Calculated properties

Within MACE-MPA-0 (machine-learned potential), Ca2CrReO6 in No. 225 is found to have a unit-cell volume (40 atoms) of 479.0 Å³ and a volume per atom of 11.98 Å³. Within r2SCAN+U, double perovskite Ca2FeWO6 in No. 14 is found to have a unit-cell volume (20 atoms) of 236.0 Å³ and a volume per atom of 11.80 Å³. AgCuNiO2 in No. 62 was studied in PBE+U, where its unit-cell volume (Z = 4) equals 256.8 Å³ and its volume per atom equals 12.84 Å³. Within MACE-MPA-0 (machine-learned potential), CuAl5 in No. 47 is found to have a unit-cell volume of 93.28 Å³ and a number of formula units Z of 1. TaAg8 in No. 139 was studied in GGA-PBEsol, where its unit-cell volume (18 atoms) equals 304.0 Å³. Within r²SCAN, Cu2Au3Zn3 in P-62m is found to have a unit-cell volume (Z = 1) of 122.2 Å³. Within GGA-PBEsol, Co2HfSi2 in No. 69 (remark: doubtful: it relaxed to a cell whose proportions differ from the given one's by over 8%) is found to have a unit-cell volume (Z = 4) of 259.5 Å³ and a volume per atom of 12.97 Å³. Within r²SCAN, K4PdSn4 in No. 82 is found to have a unit-cell volume of 776.2 Å³ and a number of atoms in the cell of 18. HfSnS3 in No. 62 was studied in r2SCAN+rVV10, where its unit-cell volume (20 atoms) equals 442.6 Å³. K2HgGeTe4 in No. 121 was studied in r2SCAN+rVV10, where its unit-cell volume (16 atoms) equals 523.4 Å³. AgZnInSe3 in No. 8 was studied in SevenNet-0 (machine-learned potential), where its unit-cell volume (Z = 2) equals 326.7 Å³. La2ZnSb4 in No. 115 was studied in r2SCAN+rVV10, where its unit-cell volume equals 199.0 Å³ and its number of atoms in the cell equals 7. Bi4As3S in No. 6 was studied in GGA-PBEsol, where its unit-cell volume (8 atoms) equals 209.5 Å³. Y3CBi in Cmmm was studied in rev-vdW-DF2, where its unit-cell volume equals 478.2 Å³, its number of formula units Z equals 4 and its volume per atom equals 23.91 Å³. MgCdZn4Te6 in P3m1 was studied in DFT-LDA, where its unit-cell volume equals 350.6 Å³ and its number of atoms in the cell equals 12. ordered CdS0.75Te0.25 in No. 8 was studied in DFT-LDA, where its unit-cell volume equals 418.0 Å³ and its number of atoms in the cell equals 16.